Fm-3m Pd(110) on Pmc21 InGaN2(100) [wurtzite (11-20)]
functional: r2SCAN+rVV10
shortest film–substrate distance: 2.08 Å
dipole potential step across the interface: 0.499 eV

CuV3O8 in P-1
functional: r2SCAN meta-GGA
ratio of bulk modulus to shear modulus: 1.52
P-wave velocity V_P: 5.37 km/s
sound velocity v_T (shear mode): 3.18 km/s
mean sound velocity v_m: 3.53 km/s
θ_Debye: 452 K
minimum phonon thermal conductivity: 1.2 W m⁻¹ K⁻¹

La2Pr2O4Se3 in No. 38
functional: r2SCAN meta-GGA
electron effective mass: 0.28 m_e

Pb2Ge(SeO3)4 in No. 14
functional: r2SCAN shifted to the HSE06 gap
static index of refraction (electronic only): 2.01
ε_∞: 4.03
real part of the complex refractive index at 589 nm: 2.06
Δn(λ → ∞): 0.057
Δn(589 nm): 0.057
Abbe number (ν_d): 30

Ag2Cu4Pt in Imm2, +2.4% uniaxial strain along [100]
functional: r2SCAN meta-GGA
average DOS within approximately ±0.2 eV of the Fermi level: 0.296 states/eV per atom
strain energy E_s: 2.162 meV atom⁻¹
axial stress under uniaxial loading (tensile positive): 1.873 GPa

TiRu6Ga5 in No. 65
functional: r2SCAN meta-GGA
occupation n_3d per Ti atom: 2.7
centre of gravity of the occupied Ti 3d states with respect to the Fermi energy: -2.34 eV
occupation n_4d per Ru atom: 7.5
centre of gravity of the occupied Ru 4d states with respect to the Fermi energy: -2.14 eV
occupation n_4s per Ga atom: 1.0
centre of gravity of the occupied Ga 4s states with respect to the Fermi energy: -7.39 eV

ZnCoFe4O8 in No. 216
functional: r2SCAN+U and HSE06
static k value: 15.3

glassy silicon calcium oxynitride (Ca/(Si+Ca) = 0.32, N/(N+O) = 0.58)
functional: r2SCAN+rVV10
remark: a learned potential made the glass
c_v (harmonic, 100 K): 0.235 J/(g K)
c_v (harmonic, 150 K): 0.385 J/(g K)
c_v (harmonic, 200 K): 0.512 J/(g K)
c_v (harmonic, 250 K): 0.617 J/(g K)
c_v (harmonic, 300 K): 0.703 J/(g K)
c_v (harmonic, 400 K): 0.828 J/(g K)

Sr2Ni5Sn4 in No. 12
functional: r2SCAN meta-GGA
volume-normalized absorption cross section of a small nanosphere in water (400–700 nm): 24 μm²/μm³
volume-normalized absorption cross section of a small nanosphere in water (700–1350 nm): 6.8 μm²/μm³

Ti4Mn6GeSi in P-3m1
functional: GGA-PBEsol
calculated band gap: 0.00 eV

C14H14N2O5 in No. 2
functional: r2SCAN+rVV10 shifted to the HSE06 gap
static index of refraction (electronic only): 1.78
ε_∞: 3.17
real part of the complex refractive index at 589 nm: 1.84
Δn(λ → ∞): 0.476
Δn(589 nm): 0.555
Abbe number (ν_d): 17

AgSbS2 in Pnma
functional: HSE06+D3
formation energy per atom: -0.24 eV per atom
expt.: AgSbS2 (phase not stated): formation enthalpy -103 kJ/mol (298 K, EMF)